Calculations on a (100) film of WCo3 (about 8 Å thick ({0001} on the underlying hexagonal axes)) with PBEsol+DMFT yield a coefficient of the T-linear term in the electronic heat capacity of 28.856 mJ/(mol K²).

Calculations on Zr₂NiS₄ in Cm (-4.5% uniaxial strain along [010]) with PBEsol+DMFT yield a coefficient of the T-linear term in the electronic heat capacity of 0.588 mJ/(mol K²).

With PBEsol+DMFT, we obtain for Sc₂TiO in P6₃/mmc a coefficient of the T-linear term in the electronic heat capacity of 8.876 mJ/(mol K²).

Calculations on the (100) cobalt monogermanide surface (CoGe) in Pnma (8.0 Å film) with PBEsol+DMFT yield a coefficient of the T-linear term in the electronic heat capacity of 17.540 mJ/(mol K²).

With PBEsol+DMFT, we obtain for the (10-10) surface of Co3AuSn2 in P-3m1 (11.2 Å film) a coefficient of the T-linear term in the electronic heat capacity of 43.026 mJ/(mol K²).

Calculations on Ti3Cu4 in I4/mmm (-0.5% uniaxial strain along [001]) with PBEsol+DMFT yield a coefficient of the T-linear term in the electronic heat capacity of 15.764 mJ/(mol K²).

Calculations on Sc₃TiN₄ in Cmmm with PBEsol+DMFT yield a coefficient of the T-linear term in the electronic heat capacity of 3.400 mJ/(mol K²).

Calculations on the (101) RhAuIn₄ surface in P4/mmm (3.7 Å film) with PBEsol+DMFT yield a coefficient of the T-linear term in the electronic heat capacity of 10.716 mJ/(mol K²).